Computed values

HSE06 gives a Zr_Sr center in Ca1 Ge1 Sr1 (P31m) (1 of 9 replaced) a calculated occupied-unoccupied gap of 0.138 eV, a total spin magnetic moment of the cell of 2 μ_B and a maximum spin magnetic moment on a single atom of 0.964 μ_B.
HSE06 gives a Sb_Sn center in In2 S1 Sn1 (I-42d) (1 of 8 replaced) a calculated occupied-unoccupied gap of 0.000 eV.
MS-PBEl gives a S_Te center in Ga2 Sn1 Te1 (I-42d) (1 of 10 replaced) (remark: doubtful: the k-points may have missed a band edge, or a crossing of bands) a calculated occupied-unoccupied gap of 0.053 eV.
DD-r²SCANH predicts that Sc substituting for Ti (site 2 of 2) in BaTiO3 (C2221) (1 in 6) has a calculated occupied-unoccupied gap of 1.971 eV, a total spin magnetic moment of the cell of 1 μ_B and a maximum spin magnetic moment on a single atom of 0.447 μ_B.
PBEsol gives W substituting for Cu in Cu2ZnSnS4 (I-42m) (1 in 8) a calculated occupied-unoccupied gap of 0.000 eV.
HSE06+D3(BJ) gives As2 Cl1 Cu2 F9 (P1) (small pair separation) (remark: not the ground state) a calculated occupied-unoccupied gap of 3.952 eV, a total spin magnetic moment of the cell of 4 μ_B and a maximum spin magnetic moment on a single atom of 0.845 μ_B.
HISS predicts that Cd substituting for Ag in AgCrP2S6 (P2/c) (1 in 4) (remark: not the ground state) has a calculated occupied-unoccupied gap of 1.257 eV, a total spin magnetic moment of the cell of 11 μ_B and a maximum spin magnetic moment on a single atom of 3.013 μ_B.
LDA predicts that a neutral V_N center in Al3 B1 N2 P2 (P-4m2) (64-atom host supercell) has a calculated occupied-unoccupied gap of 0.000 eV.
HSE06+D3(BJ) gives a neutral V_S center (site 6 of 7) in Hf3 S7 Se1 Ti1 (Cm) (36-atom host supercell) a calculated occupied-unoccupied gap of 1.116 eV, a total spin magnetic moment of the cell of 2 μ_B and a maximum spin magnetic moment on a single atom of 0.734 μ_B.
HSE06 gives a Ni_Cu center in Cu2 S2 Se2 Si1 Zn1 (C2) (1 of 8 replaced) a calculated occupied-unoccupied gap of 1.790 eV, a total spin magnetic moment of the cell of 1 μ_B and a maximum spin magnetic moment on a single atom of 0.905 μ_B.
HSE06 predicts that a Bi_Se center (site 3 of 5) in Cd7 Se5 Te3 Zn1 (P3m1) (1 of 15 replaced) has a calculated occupied-unoccupied gap of 0.000 eV.
r²SCAN predicts that a neutral Si vacancy (site 1 of 4) in SiSn (P3m1) (32-atom cell) has a calculated occupied-unoccupied gap of 0.000 eV.
PBEsol predicts that a Ge_P center (site 3 of 10) in Ba1 P10 Si7 (P1) (1 of 20 replaced) (remark: doubtful: the moment doesn't fit the electron count, so bands are partly filled on this k-mesh) has a calculated occupied-unoccupied gap of 0.000 eV.